compound  space group  case  theory  result
gold indium tin antimonide (Au7In2SnSb2)  C2/m, monoclinic  -  r2SCAN  R(450 nm) 68 %; R(550 nm) 73 %; R(633 nm) 74 %; R(650 nm) 74 %
CaIn2Bi2  Cmcm  -  r2SCAN+rVV10  principal component of the electric field gradient at the calcium site 1.05 ×10²¹ V/m²; asymmetry parameter of the electric field gradient at Ca 0.05; magnitude of the Ca quadrupole coupling constant 1.04 MHz; position of the highest-frequency peak in the calcium NQR spectrum 0.222 MHz
SrZn2GeSi  I4mm, tetragonal  -  r2SCAN  dNN(Ge–Si) 2.46 Å; dNN(Zn–Si) 2.54 Å; dNN(Sr–Ge) 3.31 Å
Cs2ScTlI6  R-3  Se substituting for I, 1 in 18  revPBE0  theoretical electronic gap between occupied and empty levels 1.975 eV; M_tot per cell 1 Bohr magnetons; largest local magnetic moment (spin contribution) 0.394 Bohr magnetons
Sc-Pt-Sn compound ScPtSn  -  film with its surfaces parallel to the (10-10) planes, ~8 Å thick  TM  D(E) averaged from about 0.2 eV below to about 0.2 eV above EF 0.822 states/eV per atom
Ni3PdSn4  P21/m  (001) surface  r2SCAN  r2SCAN E_ads(H2O, molecular) -0.30 eV
La-Mg-Co compound La12MgCo6  Im-3, cubic  -  r2SCAN  magnetization 0.016 T; spin polarisation P(EF) -1 %
Ti-Pd-Sn compound Ti2PdSn  P4/mmm, tetragonal  -  r2SCAN  n(Ti 3d) per atom summed over filled states 2.9; EF-referenced center of mass of the occupied Ti 3d partial DOS -1.69 eV; n(Pd 4d) per atom summed over filled states 9.2; EF-referenced center of mass of the occupied Pd 4d partial DOS -3.54 eV; n(Sn 5s) per atom summed over filled states 1.4; EF-referenced center of mass of the occupied Sn 5s partial DOS -8.28 eV
Ba-Ni-In compound Ba6NiIn2  P21/c, monoclinic  -  r2SCAN  E_form -0.23 eV per atom
scheelite-type YVO4  -  -  r2SCAN  r2SCAN Boltzmann-transport lattice thermal conductivity κl along the best-conducting direction at 300 K 8.00 W/(m·K)
Ti-Ru-Ir compound Ti6Ru5Ir  Immm, orthorhombic  -  r2SCAN  DOS at EF 0.24 per eV per atom
SnSbO4  I41md, tetragonal  -  r2SCAN  R(450 nm) 6 %; R(550 nm) 17 %; R(633 nm) 18 %; R(650 nm) 17 %